First-principles data

* orthorhombic Hf₂IrPdSi₂ (#26), 1 + 1 superlattice: r2SCAN meta-GGA mean nearest-neighbour (NN) distance of iridium for a coordination number of 12 2.805 angstrom